Simulation summary

At the r2SCAN with HSE06's shift level, amorphous Si81B19 oxynitride with 31% N (remark: a learned potential made the glass) shows a theoretical Tauc gap of 6.040 eV and a refractive index n at λ = 633 nm of 1.636.
At the DFT-r2SCAN level, orthorhombic CoIr3 (space group Imm2) shows an interband ε_2 at 0.5 eV of 96, an interband ε_2 at 0.75 eV of 64, an interband ε_2 at 1 eV of 54, an interband ε_2 at 1.25 eV of 47, an interband ε_2 at 1.5 eV of 47 and an interband ε_2 at 2 eV of 41.
According to r2SCAN+rVV10, monoclinic Cl8FrPd2 (space group P2/m) has a Pd–Cl nearest-neighbor distance of 2.29 angstrom and a Fr–Cl nearest-neighbor distance of 3.55 angstrom.
According to DFT-r2SCAN, MnCoAs (space group P-62m) has an EFG tensor eigenvalue V_zz for Mn of -0.97 ×10²¹ V/m², an EFG asymmetry (Mn) of 0.97, an absolute value of eQV_zz/h at the manganese nucleus of 7.72 MHz, a highest Mn NQR frequency of 2.05 MHz, an EFG tensor eigenvalue V_zz for Co of -2.37 ×10²¹ V/m² and an EFG asymmetry (Co) of 0.79.